First-principles data

[DFT (r2SCAN)] Zn2Sc2O5 (space group R3m), Va_{Sc}⁰ center, 3a position, fractional coordinates 0, 0, 0.41, scandium-rich environment: formation energy = 11.97 eV
[DFT (r2SCAN)] La3Cu2Zn9 (space group Immm): N_5d(EF) of La in states/(eV·La atom) = 1.27, N_4f(EF) of La in states/(eV·La atom) = 0.11, N_3d(EF) of Cu in states/(eV·Cu atom) = 0.084, N_3d(EF) of Zn in states/(eV·Zn atom) = 0.010
[DFT (r2SCAN)] ZrAgHg (space group Pnma): net magnetization = 0.00 μB/atom
[DFT (r2SCAN)] orthorhombic La2TiO5: minimum Ti–O interatomic distance = 1.78 angstrom, minimum La–O interatomic distance = 2.38 angstrom
[hybrid DFT (HSE06)] anatase (titanium(IV) oxide), (Mg_{Ti}–Nb_{Ti}) defect complex: binding energy Eb for (Mg_{Ti}-Nb_{Ti})⁻ from Mg_{Ti}²⁻ + Nb_{Ti}⁺ (> 0 is attractive) = 0.22 eV
[r2SCAN+D4] Mg2Cd5STe6 (space group Cm), Va_{Cd}⁰ center (site 5 of 5), simulation box of 28 atoms (remark: doubtful: the moment doesn't fit the electron count, so bands are partly filled on this k-mesh): M_tot per cell = 1.333 μB, highest spin moment of any atom = 0.264 μB
[r2SCAN+rVV10] Rb2OsCl5F (space group I4mm): energy above the convex hull = 7 meV per atom, cohesive energy = 3.65 eV per atom, calculated density = 4.00 g cm⁻³, formation energy with SOC = -1.682 eV per atom
[DFT (r2SCAN)] Pd5CuAg2 (space group I4/mmm): interband ε2 averaged over 800–2500 nm = 33